With r2SCAN+rVV10, we obtain for P42/mnm RuO2(100) on F-43m CdSe(110) (remark: this method failed a lab check: work of separation) an ideal work of separation (W_sep) of 0.80 J/m^2.
With r2SCAN, we obtain for intermetallic SrY2Zn6 (P6/mmm) (remark: metallic, and in good metals electrons carry most of the heat) a K/G of 2.33, a compressional wave velocity of 4.03 km/s, a shear sound velocity of 2.11 km/s, an average acoustic velocity of 2.36 km/s, a Debye characteristic temperature of 253 K and a theoretical minimum κ_L of 0.60 W m-1 K-1.
Calculations on intermetallic TiCo2Pt (Fm-3m) with r2SCAN yield a magnetic moment of 0.7 μB per atom.
Calculations on nickel tantalate (P-1) with r2SCAN+U yield a shear modulus G of 53 GPa and an E of 133 GPa.